First-principles data

[r2SCAN] Hf2FePtSb2 (I-42d): nearest neighbours (Fe–Sb) = 2.61 Å, nearest neighbours (Hf–Fe) = 2.65 Å, nearest neighbours (Hf–Pt) = 2.72 Å
[r2SCAN] triclinic copper tungstate: energy of formation = -1.8 eV per atom [measured: formation enthalpy -1105 kJ/mol, or -1.9088 eV/atom (298 K)]